Simulation summary

DFT (r2SCAN) run on YbZnIn in P63/mmc, (11-24) surface plane, YbZnIn-terminated, with YbZnIn beneath finished: vertical relaxation of surface indium (negative towards the centre of the slab) = -0.11 Å, vertical relaxation of surface zinc (negative towards the centre of the slab) = -0.39 Å, vertical relaxation of surface ytterbium (negative towards the centre of the slab) = -0.05 Å
DFT (r2SCAN) run on scheelite ScVO4, (101) surface plane, ScO-terminated, with O beneath finished: vertical relaxation of surface oxygen (negative towards the centre of the slab) = 0.25 Å, vertical relaxation of surface scandium (negative towards the centre of the slab) = -0.37 Å
DFT (r2SCAN) run on CuSeO4 in P21/m, (10-1) surface plane, terminated by a half-occupied layer of Cu, with O beneath finished: vertical relaxation of surface copper (negative towards the centre of the slab) = -1.21 Å
DFT (r2SCAN) run on Ga2VO4 in Imma, (011) surface plane, terminated by a half-occupied layer of Ga, with Ga and O beneath finished: vertical relaxation of surface gallium (negative towards the centre of the slab) = 0.30 Å
r2SCAN+rVV10 run on K2Te3 in Pnma, (201) surface plane, terminated by 2 Te, with Te beneath finished: vertical relaxation of surface tellurium (negative towards the centre of the slab) = -0.09 Å
r2SCAN+U run on SrMn(SO4)2 in R-3, (10-14) surface plane, O-terminated, with O and O beneath finished: vertical relaxation of surface oxygen (negative towards the centre of the slab) = -0.07 Å
DFT (r2SCAN) run on CePdGa6 in P4/mmm, (102) surface plane, Ga-terminated, with Ga and Ga beneath finished: vertical relaxation of surface gallium (negative towards the centre of the slab) = -0.46 Å
DFT (r2SCAN) run on Y2Ni2Sn in Immm, (011) surface plane, terminated by a half-occupied layer of Sn, with YNi beneath finished: vertical relaxation of surface tin (negative towards the centre of the slab) = -0.09 Å
r2SCAN+rVV10 run on C14H10Li2O6 in P21/c, (10-2) surface, ending in H over H and 2 C finished: vertical relaxation of surface hydrogen (negative towards the centre of the slab) = 0.09 Å
DFT (r2SCAN) run on Gd2Ti2O7 in C2/m, (111) surface, ending in O over GdO finished: vertical relaxation of surface oxygen (negative towards the centre of the slab) = -0.11 Å
r2SCAN+rVV10 run on Sr2MnSb2 in Pnma, (100) surface plane, terminated by a half-occupied layer of Sb, with 2 Sb and Mn beneath finished: vertical relaxation of surface antimony (negative towards the centre of the slab) = 0.15 Å
DFT (r2SCAN) run on PrOs4B4 in P42/n, (110) surface plane, terminated by a half-occupied layer of Pr, with B beneath finished: vertical relaxation of surface praseodymium (negative towards the centre of the slab) = -0.23 Å
DFT (r2SCAN) run on Ti6In2O in C2/m, (001) surface plane, terminated by a half-occupied layer of O, with Ti3In beneath finished: vertical relaxation of surface oxygen (negative towards the centre of the slab) = -0.32 Å
r2SCAN+rVV10 run on C6H6CdN8O4 in C2/c, (001) surface, ending in O (out of CO2N2) over CON2 (out of CO2N2), H, CNH, NH, CdC2, NH, CNH, H and CO2N2 finished: vertical relaxation of surface oxygen (negative towards the centre of the slab) = -1.19 Å
DFT (r2SCAN) run on YGa in Cmcm, (110) surface plane, Y-terminated, with Ga beneath finished: vertical relaxation of surface yttrium (negative towards the centre of the slab) = -0.34 Å
r2SCAN+rVV10 run on Ba(OH)2·H2O in Pmc21, (110) surface plane, terminated by H (out of OH), with O (out of OH), OH and BaH beneath finished: vertical relaxation of surface hydrogen (negative towards the centre of the slab) = -0.12 Å